Q: What does r²SCAN+rVV10 give for sodium thallium niobium selenide (Na₃Tl₂NbSe₆) in C2/m, monoclinic?
A: The wavelength of the reflectance dip is 400 nm and the R_min at the reflectivity dip is 18 %.

Q: What does r²SCAN give for Ca2Pt2In in Immm?
A: The wavelength of the reflectance dip is 450 nm and the R_min at the reflectivity dip is 36 %.

Q: What does r²SCAN give for ScTiPd4 in Cmcm?
A: The wavelength of the reflectance dip is 550 nm and the R_min at the reflectivity dip is 49 %.

Q: What does r²SCAN give for the Y-Ga-Al compound Y₂Ga₆Al in P3̄m1, trigonal?
A: The wavelength of the reflectance dip is 440 nm and the R_min at the reflectivity dip is 62 %.